First-principles data

r2SCAN predicts that PbNaCs$_4$NS$_3$ (P2$_1$/c) has a unit-cell volume of 1465 Å³ and a number of formula units Z of 4.